V-W-Mo compound V$_{2}$W$_{2}$Mo$_{3}$ (space group C2/m, No. 12), (001)-plane biaxial strain: -1.5% / r²SCAN / maximum first-shell bond length around tungsten: 2.746 Å / strain along the (001) plane normal: 1.347 %